Simulation summary

r2SCAN gives La6 P1 Rh3 in P21/m, monoclinic a volume of the conventional unit cell of 577.4 Å³, a number of formula units Z of 2 and a volume per atom of 28.87 Å³.
r2SCAN predicts that Ba2 Fe1 O6 Sb1 in P3m1, trigonal has a volume of the conventional unit cell of 418.2 Å³ and a number of atoms in the cell of 30.
PBEsol gives Al2 Co1 Dy1 in Cmcm, orthorhombic a volume of the conventional unit cell of 270.3 Å³, a number of atoms in the cell of 16 and a volume per atom of 16.89 Å³.
r2SCAN+U predicts that Co1 O6 Rh3 in Pna21, orthorhombic has a volume of the conventional unit cell (Z = 4) of 430.4 Å³.
PBEsol predicts that P2 Sr1 Zn2 in P-3m1, trigonal has a volume of the conventional unit cell of 99.75 Å³ and a number of formula units Z of 1.
SevenNet-0 (machine-learned potential) gives In2O3 in Pbca a volume of the conventional unit cell of 522.4 Å³ and a number of atoms in the cell of 40.
r2SCAN+rVV10 gives Cu1 Ge2 La1 Ni1 in I-4m2, tetragonal a volume of the conventional unit cell (10 atoms) of 174.7 Å³.
HSE06 predicts that Ag4Au5Cu in P2/m has a volume of the conventional unit cell of 170.4 Å³ and a number of formula units Z of 1.
HSE06 predicts that Cr1 O3 V1 in R3c, rhombohedral has a volume of the conventional unit cell (hexagonal axes) of 294.9 Å³ and a number of formula units Z of 6.
PBEsol predicts that CaCl2-type calcium bromide has a volume of the conventional unit cell of 191.7 Å³ and a number of formula units Z of 2.
PBE gives Br1 Cl2 Lu3 O3 in Pmmn, orthorhombic a volume of the conventional unit cell (18 atoms) of 378.9 Å³.
HSE06+D3 predicts that Ag2 Ge1 S4 Sr1 in P3221, trigonal has a volume of the conventional unit cell (Z = 3) of 542.6 Å³.
r2SCAN+rVV10 gives Rb2PrSmSe4 in P2/m a volume of the conventional unit cell (Z = 1) of 256.2 Å³.
non-SCC DFTB (tight binding) gives orthorhombic tridymite (silicon dioxide) in C2221, orthorhombic a volume of the conventional unit cell of 333.7 Å³ and a number of atoms in the cell of 24.
HSE06 gives ζ-Nb4C3 a volume of the conventional unit cell (hexagonal axes, 21 atoms) of 257.7 Å³.
SevenNet-l3i5 (machine-learned potential) predicts that Ag1 Cu1 Li1 in P3m1, trigonal has a volume of the conventional unit cell of 44.70 Å³ and a number of formula units Z of 1.